{"compound": "RaSeS2", "space_group": "P-42_1m, No. 113", "method": "r2SCAN+rVV10", "me* (DOS) [m_0]": 0.78, "effective density of states in the conduction band at 300 K [per cm³]": 1.7e+19, "energy distance from the lowest conduction band to the next [eV]": 0.14, "effective mass of holes [m_0]": 1.5, "hole DOS effective mass [m_0]": 2.2, "effective density of states in the valence band at 300 K [per cm³]": 8.2e+19}
{"compound": "LuY(BO3)2", "space_group": "R-3, No. 148", "method": "r2SCAN0", "atomic volume [A^3/atom]": 11.5}
{"compound": "Co2RhIrSe8", "space_group": "P2/m, No. 10", "method": "r2SCAN+SOC", "spin part of the magnetisation [T]": 0.19}
{"compound": "CoRh4Ir4", "space_group": "I4/mmm, No. 139", "method": "DFT-r2SCAN", "plasma energy [eV]": 4.25, "rms electron group velocity at EF [×10⁵ m/s]": 2.96, "bulk resistivity × electron mean free path [×10⁻¹⁶ Ω m²]": 8.80, "minimum plasma frequency [eV]": 4.03, "maximum plasma frequency [eV]": 4.65, "ρλ product along the best axis [×10⁻¹⁶ Ω m²]": 7.24}
{"compound": "Hf2N2Se", "space_group": "P6_3/mmc, No. 194", "system": "C atom occupying a N lattice site (C_N), under the most favorable growth conditions for the defect", "method": "r2SCAN with HSE06 band edges", "formation energy (charge +3, Fermi level at VBM) [eV]": 2.28, "formation energy (charge +2, Fermi level at VBM) [eV]": 2.05, "formation energy (charge +1, Fermi level at VBM) [eV]": 2.22, "formation energy (charge 0, Fermi level at VBM) [eV]": 1.96, "formation energy (charge -1, Fermi level at VBM) [eV]": 2.23}
{"compound": "Mg2NiGe2", "space_group": "C2/m, No. 12", "method": "DFT-r2SCAN", "shortest Ni–Ge distance [Å]": 2.33, "shortest Mg–Ge distance [Å]": 2.76}
{"compound": "LaNi2Al10", "space_group": "Cmcm, No. 63", "method": "DFT-r2SCAN", "L* value": 85, "CIE 1976 a* coordinate": 0.00, "b* value": 2, "chroma (C*ab)": 2}
{"compound": "half-Heusler CaAuBi", "method": "DFT-r2SCAN", "Tc (μ* = 0.10) [K]": 0.00, "Tc (μ* = 0.16) [K]": 0.00}
{"compound": "ordered RhGe0.5Si0.5", "space_group": "P2_1/m, No. 11", "method": "DFT-r2SCAN", "plasma energy [eV]": 3.08, "rms electron group velocity at EF [×10⁵ m/s]": 3.59, "bulk resistivity × electron mean free path [×10⁻¹⁶ Ω m²]": 20.2, "minimum plasma frequency [eV]": 1.60, "maximum plasma frequency [eV]": 4.39, "ρλ product along the best axis [×10⁻¹⁶ Ω m²]": 10.7}
{"compound": "Mg3In(10-10) surface", "space_group": "P6_3/mmc, No. 194", "system": "terminated by 2 Mg, with MgIn beneath", "method": "DFT-r2SCAN", "work function Φ [eV]": 3.72}
{"compound": "Ho3GaO6", "space_group": "Cmc2_1, No. 36", "method": "DFT-r2SCAN", "largest phonon frequency in the Brillouin zone [cm-1]": 692, "highest long-wavelength LO phonon frequency ωLO [cm-1]": 692, "phonon band center [cm-1]": 330, "Debye characteristic temperature from the first moment of the phonon spectrum [K]": 633, "maximum phonon gap [cm-1]": 23, "zero-point vibrational energy (ZPVE) [meV/atom]": 61.4}
{"compound": "InGa2MoO6", "space_group": "C2/c, No. 15", "method": "r2SCAN+U", "average spin moment per Mo atom including induced moments [μ_B]": 3}
{"compound": "KNaIrCl6", "space_group": "P-31c, No. 163", "method": "r2SCAN+rVV10", "total magnetic moment per atom [μ_B/atom]": 0.00}
{"compound": "TlP5", "space_group": "Pmc2_1, No. 26", "method": "r2SCAN+SOC", "remark": "The undoped crystal's own electrons and holes change the coefficient by 10 μV/K or more up to 10¹⁸ per cm³ at 900 K, and the second set's often at heavier doping and lower temperature too. Those values hang on the gap, and on giving electrons and holes the same relaxation time. r2SCAN usually makes a gap too narrow. HSE06 gives these bands a gap of 1.67 eV", "intrinsic thermopower at 900 K [μV K⁻¹]": -264}
{"compound": "CdHfN2", "space_group": "P3m1, No. 156", "method": "SCAN+rVV10", "direction-averaged hole mass mh (harmonic mean) [m_0]": 0.383}
{"compound": "RuIr2Co2", "space_group": "P-3m1", "system": "spins parallel", "method": "PBEsol+SOC", "largest local spin magnetic moment μ_spin [μ_B]": 1.613, "maximum absolute local orbital moment [μ_B]": 0.086}